Compound & Space group & Method & Remark & Result \\
\hline
Y6Rh4Zn3Au3 & Amm2, no. 38 & DFT-r2SCAN & - & unit cell volume (Z = 2) 657.1 Å³; volume per atom 20.53 Å³ \\
CrPa4O10 & P-1, no. 2 & DFT-r2SCAN & - & volume of the unit cell 195.9 Å³; number of formula units Z 1 \\
TiPtAl5 & P4/mmm, no. 123 & DFT-r2SCAN & - & unit cell volume 114.3 Å³; number of formula units Z 1 \\
Cs2Ag2F5 & P4/mmm, no. 123 & DFT-r2SCAN & - & unit cell volume 177.6 Å³; number of atoms in the cell 9 \\
Co8GeN & P-42m, no. 111 & PET-OMat-S (machine-learned potential) & - & unit cell volume (10 atoms) 121.4 Å³; volume per atom 12.14 Å³ \\
Zr2V3Cr & R-3m, no. 166 & HSE12s & - & volume of the unit cell (hexagonal axes, Z = 3) 286.0 Å³ \\
Pb3SnTe4 & Cmmm & BEEF-vdW & - & unit cell volume 575.6 Å³; number of atoms in the cell 16 \\
(NO2)Zr2(PO4)F6 & I41md, no. 109 & DFT-r2SCAN & - & unit-cell volume 1383 Å³; number of formula units Z 4 \\
B19 TiAu & - & WC & doubtful & unit cell volume (4 atoms) 65.90 Å³ \\
Mg3Cd2O5 & Immm, no. 71 & DFT (LDA) & - & unit cell volume 214.8 Å³; number of formula units Z 2; volume per atom 10.74 Å³ \\
Zn3CrN4 & Pmn21, no. 31 & DFT-r2SCAN & - & unit cell volume 180.5 Å³; number of formula units Z 2 \\
Mg2RhCoSb2 & Ibam, no. 72 & DFT-PBEsol & - & conventional cell volume 443.8 Å³; number of formula units Z 4 \\